Computed values

compound  space group  system  method  remark  result
KTl₂InBr₄  P2/m, No. 10  -  r2SCAN+rVV10  -  EFG Vzz (K) 0.073 ×10²¹ V/m²; EFG asymmetry parameter η at the K site 0.42; magnitude of e²qQ/h at the K site 0.106 MHz; maximum potassium nuclear quadrupole resonance (NQR) frequency 0.054 MHz; EFG Vzz (In) -0.28 ×10²¹ V/m²; EFG asymmetry parameter η at the In site 0.35
LaYCo  Cm, No. 8  -  r2SCAN  -  lanthanum 5d occupation number per atom 2.5; normalized first moment of the occupied La 5d projected density of states about EF -1.60 eV; lanthanum 4f occupation number per atom 0.2; normalized first moment of the occupied La 4f projected density of states about EF -1.22 eV; yttrium 4d occupation number per atom 2.0; normalized first moment of the occupied Y 4d projected density of states about EF -1.41 eV
ZnIn₂GeN₄  P4̄, No. 81  -  r2SCAN  -  bulk modulus K 159 GPa
CuZnP  P3m1  -  r2SCAN  -  interband contribution to ε2 at 0.5 eV 14; interband contribution to ε2 at 0.75 eV 1.4; interband contribution to ε2 at 1 eV 0.37; interband contribution to ε2 at 1.25 eV 1.6; interband contribution to ε2 at 1.5 eV 5.6; interband contribution to ε2 at 2 eV 14
hcp elemental silver  P6₃/mmc, No. 194  substitutional In, 1 of 36 replaced  HSE06  doubtful: it includes the strain energy of another functional's geometry  energy of substitution -0.6 eV
CrSb2  Pnnm  -  r2SCAN  -  formation enthalpy -0.1 eV atom⁻¹
SrCuO6I  P-31c  -3% biaxial strain in the (0001) plane  PET-OMat-S (machine-learned potential)  -  strain energy 17.12 meV/atom; average in-plane stress (tensile positive) -6.702 GPa
Zn₄V₂O₉  P2₁, No. 4  -  r2SCAN  without LO-TO splitting  highest-frequency Γ mode without LO–TO splitting 971 cm^-1
ordered Ba₀.₂₅Sr₂.₇₅AlO₄F  P422, No. 89  -  r2SCAN  -  E(VB) − E(VB−1) 0.00 eV
TiP-type hafnium monophosphide  -  -  r2SCAN  -  temperature coefficient of resistivity at 300 K 0.37 % per K; 77 K resistivity 4.4 μΩ cm; resistivity of a 8 nm nanowire along the most favorable of the three axes at 300 K 45 μΩ cm; current-weighted MFP at 300 K 9.6 nm; transport relaxation time τtr (Drude model, 300 K) 16 fs; κel at 300 K from the Wiedemann–Franz relation 26 W/(m K)
K₂CuCdF₆  P4/mmm, No. 123  -  r2SCAN shifted to the HSE06 gap  -  long-wavelength limit of the optical refractive index n∞ 1.47; optical dielectric constant 2.15; index of refraction at 589 nm 1.48; zero-frequency electronic birefringence Δn(0) 0.039; optical anisotropy Δn (589 nm) 0.044; Abbe number Vd 70
MnPdRh₂S₈  P2/m, No. 10  -  r2SCAN  -  DOS at the Fermi level 0.49 per eV per atom
cubic C(100) on top of monoclinic MnPS₃(001)  -  -  r2SCAN+rVV10  -  minimum distance across the interface d_min 3.31 Å
lutetium trifluoride  Pm3̄m, No. 221  -  r2SCAN + spin-orbit coupling  -  r2SCAN band gap with spin-orbit coupling 6.03 eV
RbBi₃O₄I₂  Amm2, No. 38  -  HSE06  -  theoretical E_gap 2.6 eV
RbBiO₃  Pn3̄, No. 201  -  r2SCAN  -  mean atomic volume 18 Å3/atom